* tetragonal ordered InP0.2As0.8 (I4/mmm): PET-OMat-S (machine-learned potential) volume of the unit cell (20 atoms) 465.5 Å³